First-principles data

Within optB88-vdW, tetragonal Pt5AgSi [P4/mmm, tetragonal] is found to have a volume of the conventional unit cell (Z = 1) of 112.5 Å³.

Within r²SCAN, monoclinic CaHf5Pd [C2/m, monoclinic] is found to have a volume of the conventional unit cell of 3223 Å³ and a number of atoms in the cell of 140.